According to r2SCAN, intermetallic La2Pd4Cu3 (Cmce, No. 64) has a real dielectric function ε_1(633 nm) of 1.0 and an ε″(633 nm) of 22. At the r2SCAN level, Sc2NiZn16 (R3m) shows a real dielectric function ε_1(633 nm) of -0.62 and an ε″(633 nm) of 21. According to r2SCAN, Mo3Rh2Pt2 (P-1) has a real dielectric function ε_1(633 nm) of -6.6 and an ε″(633 nm) of 40. According to r2SCAN, intermetallic Ba2RhAu (Amm2, No. 38) has a real dielectric function ε_1(633 nm) of 2.4 and an ε″(633 nm) of 15. At the r2SCAN level, intermetallic Mo2Ir3Zn (P4/mmm, No. 123) shows a real dielectric function ε_1(633 nm) of 3.3 and an ε″(633 nm) of 36. According to r2SCAN, strontium rhodium germanide (Sr2Rh2Ge) (C2/c, No. 15) has a real dielectric function ε_1(633 nm) of 0.53 and an ε″(633 nm) of 18. According to r2SCAN, intermetallic VFeCu (Cmcm, No. 63) has a real dielectric function ε_1(633 nm) of 1.3 and an ε″(633 nm) of 20. According to r2SCAN, palladium indium phosphide (Pd3InP) (P1, No. 1) has a real dielectric function ε_1(633 nm) of -2.7 and an ε″(633 nm) of 17. According to r2SCAN, hafnium aluminum oxide (Hf3AlO) (Cmcm, No. 63) has a real dielectric function ε_1(633 nm) of 3.2 and an ε″(633 nm) of 16. At the r2SCAN level, Zr12CuAl3 (P4/mmm) shows a real dielectric function ε_1(633 nm) of -4.3 and an ε″(633 nm) of 21. At the r2SCAN level, intermetallic NbNi2Ir (P4/mmm, No. 123) shows a real dielectric function ε_1(633 nm) of 7.8 and an ε″(633 nm) of 55. At the r2SCAN level, intermetallic Y4AgZn3 (R-3m, No. 166) shows a real dielectric function ε_1(633 nm) of 0.23 and an ε″(633 nm) of 15. According to r2SCAN, LaZn2In2 (I4/mmm) has a real dielectric function ε_1(633 nm) of -1.5 and an ε″(633 nm) of 26. At the r2SCAN level, intermetallic Sc3PdAg2 (P4/mmm, No. 123) shows a real dielectric function ε_1(633 nm) of -3.4 and an ε″(633 nm) of 6.1. At the r2SCAN level, intermetallic ZrIr2Zn (P4/mmm, No. 123) shows a real dielectric function ε_1(633 nm) of 13 and an ε″(633 nm) of 28. At the r2SCAN level, LaCr2C2 (Fddd) shows a real dielectric function ε_1(633 nm) of 2.4 and an ε″(633 nm) of 17.